In3GaP3As (space group Amm2), +1% biaxial strain in the (001) plane by LDA → volume 24.4 Å³/atom
Ti2PdPtAl2 (space group P-6m2) by r²SCAN → states at the Fermi level per eV per atom of its element (Ti 3d) 0.85, states at the Fermi level per eV per atom of its element (Pd 4d) 0.18, states at the Fermi level per eV per atom of its element (Pt 5d) 0.18, states at the Fermi level per eV per atom of its element (Al 3p) 0.25
Co2HfGa (space group Fm-3m) by r²SCAN → shear modulus 95 GPa, Young's modulus 239 GPa
TaCrN (10-10) surface (space group P31m), 17.5 Å thick film by r²SCAN → mean distance to the nearest neighbour 1.981 Å, distance between the film's outermost nuclei 16.21 Å, shortest distance between two atoms 1.852 Å
Ga4Sb3As (space group P-43m) by r2SCAN+rVV10 → gap slope with pressure 25.4 meV/GPa, calculated gap slope with log volume -1.51 eV, calculated least direct gap slope with log volume -5.59 eV, hydrostatic bulk modulus 59.4 GPa
NaCo12Ni8InGaB6 (space group F-43m), (111) surface by RPBE → adsorption energy of H by RPBE -0.43 eV
Ga3Sn(BO3)4 (space group R32) by r²SCAN → sizes of spin moments (with spin-orbit coupling, Sn) 0.20 μB
CaScZrIr2 (space group I-4m2) by r²SCAN → states at the Fermi level per eV per atom of its element (Ca 3d) 0.23, states at the Fermi level per eV per atom of its element (Sc 3d) 0.44, states at the Fermi level per eV per atom of its element (Zr 4d) 0.67, states at the Fermi level per eV per atom of its element (Ir 5d) 0.21
dicobalt boride (space group I4/mcm), isolated As solute atom by r²SCAN (remark: it replaces B; with a chemical potential of -0.57 eV for the replaced atom) → heat of solution from its element 1.90 eV
CaIr2 (space group P63/mmc) by r²SCAN → unscreened plasma energy of free electrons 4.40 eV, least unscreened plasma energy over polarisations 4.32 eV, plasmonic quality −ε1/ε2 at 633 nm 0.22, sunlight absorbed by an opaque piece 37 %, daylight through a 10 nm film 17 %, width of hyperbolic range 0.00 eV
TlLuTe2 (space group R-3m) by r2SCAN+rVV10 → hole mass (in the ab plane) 0.29 m_e, hole mass (along c) 0.14 m_e
C9H8CuN4O3 (space group P-1) by r2SCAN+rVV10 → elastic constant (C44) 15.6 GPa, elastic constant (C55) 7.9 GPa, elastic constant (C66) 9.1 GPa, elastic constant (C14) 0.9 GPa, elastic constant (C15) 0.7 GPa, elastic constant (C16) 1.0 GPa
NaAgZn2Br6 (space group C2/c) by r2SCAN+rVV10 → mean Bader charge (Na) 0.88 e, mean Bader charge (Ag) 0.54 e, mean Bader charge (Zn) 1.04 e, mean Bader charge (Br) -0.58 e
Sc4PSeS2 (space group P2/m), biaxial ε_∥ = +2%, (100) plane by LDA → density of states within about 0.2 eV of the Fermi level 0.465 states/eV per atom
Ti3Ag4 (space group I4/mmm) by r2SCAN+rVV10 → volume 16.7 Å³/atom
G-phase Zr6Co16Ge7 by r²SCAN → density 8.56 g/cm³, energy above competing phases 39 meV/atom, cohesive energy 5.12 eV/atom, states at Fermi level 0.40 per eV per atom